First-principles data

Task: estimate the r2SCAN result for monoclinic BaSr4Ir (C2/c).
Answer: local magnetic moment on Ba 0.10 Bohr magnetons

Task: estimate the r2SCAN result for Pd12In3Ga (P4/mmm).
Answer: formation energy -0.47 eV per atom

Task: estimate the r2SCAN result for orthorhombic Mg2CoRhAs2 (Ibam).
Answer: log-log slope of magnetic moment versus volume 1.52 and K 100 GPa

Task: estimate the r2SCAN+rVV10 result for Sb2Te3(0001) deposited on Bi2O2Se(103).
Answer: work of separation W_sep 0.38 J/m2, closest atomic contact across the interface 3.20 angstrom and interface dipole -0.11 eV